Simulation summary

Al3 Pd1 Sr2 [R-3m] was studied in DFT-r2SCAN, where its electric field gradient Vzz at Sr equals -0.20 ×10²¹ V/m², its (Vxx − Vyy)/Vzz at the Sr site equals 0.00, its magnitude of the Sr quadrupole coupling constant equals 1.47 MHz, its highest pure quadrupole resonance frequency of strontium equals 0.245 MHz, its electric field gradient Vzz at Pd equals -3.05 ×10²¹ V/m² and its (Vxx − Vyy)/Vzz at the Pd site equals 0.00.
Within DFT-r2SCAN, Ac2 H2 S1 Te1 [P-3m1] is found to have an electric field gradient Vzz at Te of 7.51 ×10²¹ V/m², a (Vxx − Vyy)/Vzz at the Te site of 0.00, an electric field gradient Vzz at S of 0.24 ×10²¹ V/m², a (Vxx − Vyy)/Vzz at the S site of 0.00, a magnitude of the S quadrupole coupling constant of 0.405 MHz and a highest pure quadrupole resonance frequency of sulfur of 0.202 MHz.
Ga2 Mg1 Pd2 [P4/mbm] was studied in DFT-r2SCAN, where its electric field gradient Vzz at Mg equals 0.21 ×10²¹ V/m², its (Vxx − Vyy)/Vzz at the Mg site equals 0.00, its magnitude of the Mg quadrupole coupling constant equals 1.00 MHz, its highest pure quadrupole resonance frequency of magnesium equals 0.301 MHz, its electric field gradient Vzz at Pd equals -5.26 ×10²¹ V/m² and its (Vxx − Vyy)/Vzz at the Pd site equals 0.07.
Within DFT-r2SCAN, Au1 Bi1 O2 [P21/m] is found to have an electric field gradient Vzz at Bi of -36.8 ×10²¹ V/m², a (Vxx − Vyy)/Vzz at the Bi site of 0.57, a magnitude of the Bi quadrupole coupling constant of 375 MHz and a highest pure quadrupole resonance frequency of bismuth of 60.9 MHz.
Within DFT-r2SCAN, Ag1 Sr6 Zn1 [I4/mmm] is found to have an electric field gradient Vzz at Ag of 1.38 ×10²¹ V/m², a (Vxx − Vyy)/Vzz at the Ag site of 0.00, an electric field gradient Vzz at Zn of 0.35 ×10²¹ V/m², a (Vxx − Vyy)/Vzz at the Zn site of 0.00, a magnitude of the Zn quadrupole coupling constant of 1.03 MHz and a highest pure quadrupole resonance frequency of zinc of 0.310 MHz.
Within DFT-r2SCAN, C3 P1 Ti4 [P63/mmc] is found to have an electric field gradient Vzz at P of -3.59 ×10²¹ V/m² and a (Vxx − Vyy)/Vzz at the P site of 0.00.
Ba1 Ca2 Ge2 [P21/m] was studied in DFT-r2SCAN, where its electric field gradient Vzz at Ba equals 6.41 ×10²¹ V/m², its (Vxx − Vyy)/Vzz at the Ba site equals 0.01, its magnitude of the Ba quadrupole coupling constant equals 36.6 MHz and its highest pure quadrupole resonance frequency of barium equals 18.3 MHz.
Within r²SCAN+rVV10, Cs3 Pa1 Pb2 Se6 [C2/m] is found to have an electric field gradient Vzz at Pb of -2.42 ×10²¹ V/m², a (Vxx − Vyy)/Vzz at the Pb site of 0.73, an electric field gradient Vzz at Pa of 8.96 ×10²¹ V/m² and a (Vxx − Vyy)/Vzz at the Pa site of 0.28.
Within DFT-r2SCAN, In2 Pt2 Rh1 Y3 Zn1 [Amm2] is found to have an electric field gradient Vzz at In of -2.72 ×10²¹ V/m², a (Vxx − Vyy)/Vzz at the In site of 0.57, a magnitude of the In quadrupole coupling constant of 50.8 MHz and a highest pure quadrupole resonance frequency of indium of 8.24 MHz.
Within r²SCAN+U, Mn3O4 [I41/amd] is found to have an electric field gradient Vzz at O of -2.90 ×10²¹ V/m², a (Vxx − Vyy)/Vzz at the O site of 0.34, a magnitude of the O quadrupole coupling constant of 1.80 MHz and a highest pure quadrupole resonance frequency of oxygen of 0.527 MHz.
Within DFT-r2SCAN, Ag1 Lu1 Sn1 [P63mc] is found to have an electric field gradient Vzz at Lu of -4.03 ×10²¹ V/m², a (Vxx − Vyy)/Vzz at the Lu site of 0.00, a magnitude of the Lu quadrupole coupling constant of 340 MHz, a highest pure quadrupole resonance frequency of lutetium of 72.8 MHz, an electric field gradient Vzz at Ag of 0.58 ×10²¹ V/m² and a (Vxx − Vyy)/Vzz at the Ag site of 0.00.
Within DFT-r2SCAN, Sc6SbO12 [R-3] is found to have an electric field gradient Vzz at Sc of -3.47 ×10²¹ V/m², a (Vxx − Vyy)/Vzz at the Sc site of 0.91, a magnitude of the Sc quadrupole coupling constant of 18.5 MHz, a highest pure quadrupole resonance frequency of scandium of 3.60 MHz, an electric field gradient Vzz at Sb of 5.86 ×10²¹ V/m² and a (Vxx − Vyy)/Vzz at the Sb site of 0.00.
Within DFT-r2SCAN, Cu2 F9 K3 Na1 [P-3m1] is found to have an electric field gradient Vzz at Na of -0.51 ×10²¹ V/m², a (Vxx − Vyy)/Vzz at the Na site of 0.49, a magnitude of the Na quadrupole coupling constant of 1.29 MHz, a highest pure quadrupole resonance frequency of sodium of 0.671 MHz, an electric field gradient Vzz at Cu of -13.6 ×10²¹ V/m² and a (Vxx − Vyy)/Vzz at the Cu site of 0.03.
Within DFT-r2SCAN, La3 Ru2 Zn9 [Immm] is found to have an electric field gradient Vzz at Ru of -3.95 ×10²¹ V/m², a (Vxx − Vyy)/Vzz at the Ru site of 0.71, a magnitude of the Ru quadrupole coupling constant of 43.9 MHz and a highest pure quadrupole resonance frequency of ruthenium of 12.2 MHz.
V2Br5Cl [P1] was studied in r²SCAN+U+rVV10, where its electric field gradient Vzz at Cl equals -9.28 ×10²¹ V/m², its (Vxx − Vyy)/Vzz at the Cl site equals 0.19, its magnitude of the Cl quadrupole coupling constant equals 18.3 MHz and its highest pure quadrupole resonance frequency of chlorine equals 9.22 MHz.
Ge1 La5 Si2 [I4/mcm] was studied in DFT-r2SCAN, where its electric field gradient Vzz at Ge equals 0.25 ×10²¹ V/m², its (Vxx − Vyy)/Vzz at the Ge site equals 0.00, its magnitude of the Ge quadrupole coupling constant equals 1.20 MHz, its highest pure quadrupole resonance frequency of germanium equals 0.200 MHz, its electric field gradient Vzz at Si equals 2.88 ×10²¹ V/m² and its (Vxx − Vyy)/Vzz at the Si site equals 0.40.